Simulation summary

At the DFT-r2SCAN level, rhombohedral CaBi3O6 (calcium bismuth oxide) (space group R-3) shows a Fermi velocity (RMS average) of 4.34 10⁵ m/s, an ωp,a of 1.05 eV, a plasma frequency ωp along b of 1.05 eV and a plasma frequency for light polarized along c of 4.48 eV.

According to DFT-r2SCAN, Lu3ZrN4 (space group P63/mmc) has a Fermi velocity (RMS average) of 1.33 10⁵ m/s, an ωp,a of 0.47 eV, a plasma frequency ωp along b of 0.47 eV and a plasma frequency for light polarized along c of 0.38 eV.

According to DFT-r2SCAN, hexagonal TcRu3 intermetallic (space group P6_3/mmc) has a Fermi velocity (RMS average) of 5.27 10⁵ m/s, an ωp,a of 6.04 eV, a plasma frequency ωp along b of 6.04 eV and a plasma frequency for light polarized along c of 6.97 eV.

According to DFT-r2SCAN, Mn3Al10 (space group P63/mmc) has a Fermi velocity (RMS average) of 2.80 10⁵ m/s, an ωp,a of 2.23 eV, a plasma frequency ωp along b of 2.23 eV and a plasma frequency for light polarized along c of 1.98 eV.

According to DFT-r2SCAN, tetragonal NbAu4 intermetallic (space group I4/m) has a Fermi velocity (RMS average) of 4.17 10⁵ m/s, an ωp,a of 3.07 eV, a plasma frequency ωp along b of 3.07 eV and a plasma frequency for light polarized along c of 3.77 eV.